Simulation summary

| compound | space group | case | measured | functional | calculated band gap Eg [eV] |
|---|---|---|---|---|---|
| hafnium tin oxide Hf2SnO6 | Pbcn | - | - | r²SCANh | 5.56 |
| cesium gold selenide CsAu3Se2 | P-3m1 | - | - | WC | 1.51 |
| L21 InAu2Th | - | - | - | r2SCAN meta-GGA | 0.00 |
| rubidium zinc titanium oxide Rb2ZnTiO4 | C2221 | - | - | HSE06 hybrid DFT | 5.21 |
| TlBiAs2O8 | C2 | - | - | r²SCAN+rVV10 | 2.32 |
| 2H-SiC | P63mc | +2.4% uniaxial strain along [0001] | unstrained SiC (2H, P63mc): band gap = 3.2 eV | GW (G0W0 from PBE) | 2.97 |
| yttrium lutetium ruthenium carbide YLuRu6C4 | P6/mmm | +0.75% biaxial strain in the (0001) plane | - | DFT (PBEsol) | 0.00 |
| lead sulfide Pb2S3 | Pnma | - | - | HSE06 hybrid DFT | 0.62 |
| strontium magnesium nitride SrMg2N2 | P-3m1 | +1.6% biaxial strain in the (0001) plane | - | GW (G0W0 from PBEsol) | 2.67 |
| calcium nickel carbide Ca3NiC6 | P63/m | - | - | r2SCAN meta-GGA | 0.63 |
| intermetallic BaCaSn | Pnma | - | - | HSE06 hybrid DFT | 0.61 |
| HAlO2 | Pmn21 | +1.5% biaxial strain in the (001) plane | - | PBE+D3(BJ) | 5.51 |
| PbSnSi2CGe3 | Pm | 2 + 2 superlattice | - | r2SCAN meta-GGA | 0.00 |
| ZrGeO4 | I41/a | - | - | HSE06 hybrid DFT | 5.78 |
| sodium cobalt aluminum oxide Na5Co2Al3O10 | R-3m | - | - | r²SCAN+rVV10 | 1.92 |
| ZnCdSeTe | Pmm2 | +2% biaxial strain in the (001) plane | - | DFT (PBE) | 0.77 |
| strontium copper chromium fluoride SrCuCrF7 | Imma | - | - | HSE06 hybrid DFT | 4.25 |
| ordered In0.25Al0.75As | P2/m | at 7.5 GPa | - | r2SCAN meta-GGA | 0.00 |
| cesium cobalt fluoride Cs3CoF6 | Fm-3m | - | - | r2SCAN meta-GGA | 2.71 |
| Na2TlAs | Fm-3m | - | - | HSE06 hybrid DFT | 0.44 |
| galena (PbS) | - | - | band gap = 0.41 eV (direct) | DFT (PBE) | 0.49 |
| Cd3TeO6 | P21/c | - | - | DD-r²SCANH with spin-orbit coupling | 3.33 |
| dolomite MgCaC2O6 | - | -2% biaxial strain in the (0001) plane | - | DFT (PBEsol) | 4.99 |
| rutile SnO2 | P42/mnm | +4.5% biaxial strain in the (001) plane | unstrained SnO2 (tetragonal, P42/mnm): band gap = 3.6 eV | HSE06@PBE | 2.32 |